Within r2SCAN meta-GGA, a random solid solution of MoₓCr₁₋ₓP₄ (x = 0.25) (C2/c) is found to have a mixing energy of 10.6 meV/atom, an interaction parameter of 0.283 eV per shared site, a net spin moment of 0.00 μB/atom, a density of 3.96 g/cm³ and a volume above Vegard's law of -0.4 %.
BaAu₂ZnGa (I4̄m2) was studied in r2SCAN meta-GGA, where its states at the Fermi level per eV per atom of its element (Ba 5d) equals 0.55, its states at the Fermi level per eV per atom of its element (Au 5d) equals 0.076, its states at the Fermi level per eV per atom of its element (Zn 3d) equals 0.005, its states at the Fermi level per eV per atom of its element (Ga 4s) equals 0.042 and its states at the Fermi level per eV per atom of its element (Ga 4p) equals 0.82.
Within r2SCAN meta-GGA, Co₂PdZn₈ (Immm) is found to have a quadrupole coupling size (Pd) of 49.9 MHz and a highest NQR line (Pd) of 14.9 MHz.
Ca₃Cu₂ (Cmc2₁) was studied in r2SCAN+rVV10, where its nearest neighbours (Cu–Cu) equals 2.45 Å and its nearest neighbours (Ca–Cu) equals 2.94 Å.
121Sb Mössbauer spectroscopy of Sr₂Ti₂Sb₂OF₂ (I4/mmm) was studied in r2SCAN meta-GGA, where its isomer shift against InSb (Sb) equals 1.19 mm/s, its quadrupole coupling (Sb) equals 3.06 mm/s, its field gradient Vzz (Sb) equals -6.99 ×10²¹ V/m² and its field gradient's asymmetry (Sb) equals 0.38.
amorphous SbTeSeS (atomic ratio Sb:Te:Se:S = 13:37:23:27) was studied in r2SCAN+rVV10 (remark: a learned potential made the glass; this method failed its lab check; its conductivities tend to be low), where its Allen-Feldman thermal conductivity at 300 K equals 0.144 W/(m K) and its thermal diffusivity at 300 K equals 0.115 mm²/s.
YAuO₂ (P6₃/mmc) was studied in LDA+U (remark: without LO-TO splitting), where its highest zone-center phonon equals 702 cm-1.
Pd₄PtCu (P2/m) was studied in r2SCAN meta-GGA, where its calculated band gap with spin-orbit coupling equals 0.00 eV.
HP-Bi₂O₃ was studied in r2SCAN shifted to the HSE06 gap, where its refractive index at long wavelengths equals 2.48, its electronic permittivity equals 6.13, its refractive index at 589 nm equals 2.62, its birefringence at long wavelengths equals 0.021, its birefringence at 589 nm equals 0.032 and its onset of direct absorption at 1 per μm equals 2.79 eV. In the lab, Bi2O3 (cubic) shows a refractive index of 2.42 (at 589 nm).
Within r2SCAN meta-GGA, Sr₃Cu₄Ga₄ (I4̄3m) is found to have a nearest neighbours (Cu–Ga) of 2.40 Å and a nearest neighbours (Sr–Ga) of 3.16 Å.
Within r2SCAN with spin–orbit coupling, mobile electrons in Cu₂ZnSiSeS₃ (Cm) is found to have a highest power factor over relaxation time (with a coefficient of at least 100 microvolt per K, 300 K) of 1.9 ×10¹⁰ W/(m K² s) and a highest power factor over relaxation time (with a coefficient of at least 100 microvolt per K, 600 K) of 7.6 ×10¹⁰ W/(m K² s).
RbY2CsS4 (P-6m2) was studied in HSE06+BSE, where its binding energy of the lowest direct exciton equals 0.510 eV and its refractive index at 589 nm with excitons equals 2.393.
Within r2SCAN meta-GGA, W₂MoAl₄Ge₂ (C2) is found to have a field gradient Vzz (Ge) of -6.03 ×10²¹ V/m², a field gradient's asymmetry (Ge) of 0.24, a quadrupole coupling size (Ge) of 28.6 MHz and a highest NQR line (Ge) of 4.74 MHz.
the GaSb/In₀.₅Al₀.₅As₀.₈₇₅Sb₀.₁₂₅ heterojunction, pseudomorphic on GaSb(001) was studied in HSE06 with spin–orbit coupling, where its electron barrier from the first layer into the second equals -0.311 eV, its hole barrier from the first layer into the second equals 0.591 eV, its calculated first layer's gap equals 0.589 eV and its calculated second layer's gap equals 0.869 eV.
Within r2SCAN and r2SCAN+rVV10, cinnabar (HgS) (P3₂21) (remark: signs depend on the cell's orientation) is found to have an electrons' part of the Pockels coefficient (r11) of 1.75 pm/V and an electrons' part of the Pockels coefficient (r41) of 0.00 pm/V.
Within r2SCAN+rVV10, the 121Sb Mössbauer spectrum of Sr3Sb2O (Pbam) is found to have a mean isomer shift against InSb of 0.93 mm/s.
Within r2SCAN+rVV10, K3Y2PaTe6 (C2/m) is found to have a states at Fermi level with spin-orbit coupling of 0.56 per eV per atom.
Within r2SCAN meta-GGA, Cu₃BS₄ (I4̄2m) is found to have a formation energy of -0.40 eV/atom.
InRuNi₂C (P4/mmm) was studied in HSE06 hybrid DFT, where its density of states within about 0.2 eV of the Fermi level equals 0.325 states/eV per atom, its shear modulus (Hill average) equals 90.06 GPa, its Young's modulus (Hill average) equals 238.7 GPa, its elastic constant C11 equals 307.3 GPa, its elastic constant C12 equals 205.3 GPa and its elastic constant C13 equals 128.1 GPa.
MgNiAgIn (F4̄3m) was studied in r2SCAN meta-GGA, where its bulk modulus equals 99 GPa.
Within DFT (PBEsol), Ba6Bi3O (Cmc21) is found to have a density of 5.49 g/cm³, an energy above competing phases of 101 meV/atom and a states at Fermi level of 0.63 per eV per atom.
Within r2SCAN meta-GGA, GaZrF₅ (P2₁/c) is found to have an elastic constant (C46) of -18.7 GPa.
Within r2SCAN meta-GGA, Ag₂PSe₄ (Cmcm) is found to have a resistivity times mean free path along worst axis of 79.6 ×10⁻¹⁶ Ω m².
Within r2SCAN meta-GGA, YCo₂Cu (R3m) is found to have a site moments (Y) of -0.15 μB.